| formula | symmetry | system | theory | remark | result |
|---|---|---|---|---|---|
| bromellite (BeO) | - | H$_\text{i}$-H$_\text{i}$ | HSE | - | metastable trap level E$_t$ − E$_v$ (2-/-) 5.26 eV; metastable trap depth E$_c$ − E$_t$ (2-/-) 4.31 eV |
| zinc blende InP | F$\bar{4}$3m, No. 216 | C$_\text{P}$-Cd$_\text{In}$ | HSE | C_P–Cd_In(+2) can rearrange into a lower defect; the host may rearrange around C_P–Cd_In(+2); C_P–Cd_In can rearrange into a lower defect | metastable trap level E$_t$ − E$_v$ (+/2+) 0.27 eV; metastable trap depth E$_c$ − E$_t$ (+/2+) 1.08 eV |
| monoclinic ZrO$_2$ | P2$_1$/c, No. 14 | Si$_\text{Zr}$-V$_\text{Zr}$ | HSE | Si_Zr–v_Zr(-4) may not be converged | metastable trap level E$_t$ − E$_v$ (4-/3-) 1.62 eV; metastable trap depth E$_c$ − E$_t$ (4-/3-) 3.59 eV |
| ordered Hf$_{0.5}$Zr$_{0.5}$O$_2$ | Pc, No. 7 | Ga$_\text{Hf}$-W$_\text{Hf}$, ordered alloy phase | HSE | a level of Ga_Hf–W_Hf may be missing | metastable trap level E$_t$ − E$_v$ (3-/2-) 5.17 eV; metastable trap depth E$_c$ − E$_t$ (3-/2-) 0.41 eV; metastable trap level E$_t$ − E$_v$ (6-/5-) 5.29 eV; metastable trap depth E$_c$ − E$_t$ (6-/5-) 0.29 eV |
| monoclinic HfO2 | P21/c | C on O's site next to Zr on Hf's site | HSE | - | metastable trap level E$_t$ − E$_v$ (4+/5+) 1.40 eV; metastable trap depth E$_c$ − E$_t$ (4+/5+) 4.29 eV; metastable trap level E$_t$ − E$_v$ (2+/3+) 2.93 eV; metastable trap depth E$_c$ − E$_t$ (2+/3+) 2.76 eV; metastable trap level E$_t$ − E$_v$ (+/2+) 2.75 eV; metastable trap depth E$_c$ − E$_t$ (+/2+) 2.93 eV |
| InGaZnO$_4$ | P2/m, No. 10 | Hf$_\text{In}$-V$_\text{In}$, ordered alloy phase | HSE | the host may rearrange around Hf_In–v_In(+1); Hf_In–v_In can rearrange into a lower defect | metastable trap level E$_t$ − E$_v$ (0/+) 1.48 eV; metastable donor ionization energy (0/+) 1.50 eV |
| wurtzite AlN | - | C$_\text{N}$-V$_\text{Al}$ | r²SCAN | C_N–v_Al can rearrange into a lower defect | metastable trap level E$_t$ − E$_v$ (2-/-) 1.92 eV |
| zinc-blende GaSb | F-43m | Si on Sb's site next to a vacancy of Sb | HSE | Si_Sb–v_Sb(-2) can rearrange into a lower defect; the host may rearrange around Si_Sb–v_Sb(-2); Si_Sb–v_Sb can rearrange into a lower defect | metastable trap level E$_t$ − E$_v$ (2-/-) 0.50 eV; metastable trap depth E$_c$ − E$_t$ (2-/-) 0.26 eV |